TlNpVCl₆ (No. 163) was studied in r2SCAN+U, where its shortest V–Cl distance equals 2.51 Å, its shortest Np–Cl distance equals 2.76 Å and its shortest Tl–Cl distance equals 3.21 Å.

SbSeCl (No. 62) was studied in r2SCAN+rVV10, where its shortest Sb–Se distance equals 2.63 Å and its shortest Sb–Cl distance equals 2.81 Å.

Within r2SCAN+rVV10, C10H14Cu2N4O8 (P-1) is found to have a shortest O–H distance of 0.97 Å, a shortest N–H distance of 1.03 Å, a shortest C–H distance of 1.08 Å, a shortest C–O distance of 1.26 Å, a shortest C–N distance of 1.31 Å and a minimum C–C interatomic distance of 1.39 Å.

Ti₆In₂CO (No. 225) was studied in r2SCAN, where its shortest Ti–C distance equals 2.11 Å, its shortest Ti–O distance equals 2.11 Å and its shortest Ti–In distance equals 2.98 Å.

Pd₅SnSb (No. 123) was studied in r2SCAN, where its shortest Pd–Sb distance equals 2.66 Å, its minimum Pd–Pd interatomic distance equals 2.83 Å and its shortest Pd–Sn distance equals 2.83 Å.

Zr3Co2Zn3 (P-62m) was studied in r2SCAN, where its shortest Zr–Co distance equals 2.63 Å and its minimum Zn–Zn interatomic distance equals 2.72 Å.

Within r2SCAN, SrAg₉Zn₃ (No. 12) is found to have a shortest Ag–Zn distance of 2.63 Å, a minimum Zn–Zn interatomic distance of 2.63 Å, a minimum Ag–Ag interatomic distance of 2.81 Å and a shortest Sr–Ag distance of 3.35 Å.

Within r2SCAN+rVV10, HgC₄N₂H₄Br₂ (No. 74) is found to have a shortest C–H distance of 1.08 Å, a minimum N–N interatomic distance of 1.32 Å, a shortest Hg–N distance of 2.44 Å and a shortest Hg–Br distance of 2.81 Å.

Within r2SCAN, Hf5FeRu4 (P4/mmm) is found to have a shortest Hf–Fe distance of 2.74 Å and a shortest Hf–Ru distance of 2.78 Å.

Within r2SCAN, Ca2ScPd5Zn2 (P4/mbm) is found to have a shortest Pd–Zn distance of 2.51 Å, a shortest Sc–Pd distance of 2.81 Å and a shortest Ca–Zn distance of 2.84 Å.

Tl₂TbDySe₄ (No. 10) was studied in r2SCAN+rVV10, where its shortest Dy–Se distance equals 2.86 Å, its shortest Tb–Se distance equals 2.87 Å and its shortest Tl–Se distance equals 3.28 Å.

LiEu₃SiO₄Cl₃ (No. 53) was studied in r2SCAN, where its shortest Si–O distance equals 1.63 Å, its shortest Li–O distance equals 1.93 Å, its shortest Eu–O distance equals 2.40 Å and its shortest Li–Cl distance equals 2.54 Å.

Mn₂CuSb₃ (No. 115) was studied in r2SCAN, where its shortest Cu–Sb distance equals 2.71 Å, its shortest Mn–Cu distance equals 2.81 Å and its shortest Mn–Sb distance equals 2.81 Å.

Within r2SCAN+U+rVV10, KTl3Mn2Cl9 (P-3m1) is found to have a shortest Mn–Cl distance of 2.36 Å, a shortest K–Cl distance of 3.01 Å and a shortest Tl–Cl distance of 3.28 Å.

Fr₂LiMoF₆ (No. 225) was studied in r2SCAN+U, where its shortest Mo–F distance equals 2.09 Å, its shortest Li–F distance equals 2.32 Å and its shortest Fr–F distance equals 3.12 Å.

Within r2SCAN+U, Li₄FeCrO₆ (No. 1) is found to have a shortest Cr–O distance of 1.80 Å, a shortest Fe–O distance of 1.84 Å and a shortest Li–O distance of 1.99 Å.

Na2PtH4 (I4/mmm) was studied in r2SCAN, where its shortest Pt–H distance equals 1.64 Å and its shortest Na–H distance equals 2.49 Å.

NaCuZrSe2S (Cmcm) was studied in r2SCAN, where its shortest Cu–S distance equals 2.32 Å, its shortest Cu–Se distance equals 2.40 Å, its shortest Zr–S distance equals 2.65 Å and its shortest Na–S distance equals 2.96 Å.

MnGeTeO6 (P-31c) was studied in r2SCAN+U, where its shortest Ge–O distance equals 1.90 Å, its shortest Te–O distance equals 1.93 Å and its shortest Mn–O distance equals 2.24 Å.

Within r2SCAN, Sc₂Pd₂Si₃ (No. 63) is found to have a minimum Si–Si interatomic distance of 2.29 Å, a shortest Pd–Si distance of 2.39 Å and a shortest Sc–Si distance of 2.80 Å.

Within r2SCAN+rVV10, Nb3Te5 (P1) is found to have a shortest Nb–Te distance of 2.68 Å.

Within r2SCAN, CoPtSn₄ (No. 123) is found to have a shortest Co–Sn distance of 2.69 Å and a shortest Pt–Sn distance of 2.78 Å.

Within r2SCAN, NbWMo₂ (No. 216) is found to have a shortest Nb–Mo distance of 2.76 Å, a shortest Nb–W distance of 2.76 Å and a shortest W–Mo distance of 2.76 Å.

Within r2SCAN, Ca₂Ag₅F₁₂ (No. 2) is found to have a shortest Ag–F distance of 2.08 Å and a shortest Ca–F distance of 2.28 Å.

Within r2SCAN, HoPt₄In (No. 216) is found to have a minimum Pt–Pt interatomic distance of 2.67 Å, a shortest Ho–Pt distance of 3.14 Å and a shortest Pt–In distance of 3.14 Å.

InTe2Se (P21/m) was studied in r2SCAN+rVV10, where its shortest In–Se distance equals 2.66 Å, its shortest In–Te distance equals 2.86 Å and its minimum Te–Te interatomic distance equals 3.08 Å.

C₂₅H₃₂N₂O₇ (No. 1) was studied in r2SCAN+rVV10, where its shortest C–H distance equals 1.08 Å, its shortest C–O distance equals 1.21 Å, its shortest C–N distance equals 1.28 Å, its minimum C–C interatomic distance equals 1.39 Å and its shortest O–N distance equals 1.41 Å.

Within r2SCAN+rVV10, Na3Y3PaSe8 (R-3m) is found to have a shortest Y–Se distance of 2.86 Å, a shortest Pa–Se distance of 2.87 Å and a shortest Na–Se distance of 3.00 Å.

Sc₃Zr₃RuBi₂ (No. 189) was studied in r2SCAN, where its shortest Sc–Ru distance equals 2.66 Å, its shortest Zr–Ru distance equals 3.04 Å and its shortest Sc–Bi distance equals 3.05 Å.

Within r2SCAN+rVV10, Ba2PrPaS6 (P21/c) is found to have a shortest Pa–S distance of 2.62 Å, a shortest Pr–S distance of 2.81 Å and a shortest Ba–S distance of 3.14 Å.

Within r2SCAN, AgZnF5 (C2/c) is found to have a shortest Zn–F distance of 1.86 Å and a shortest Ag–F distance of 1.93 Å.

NiAu₂ (No. 139) was studied in r2SCAN, where its shortest Ni–Au distance equals 2.65 Å.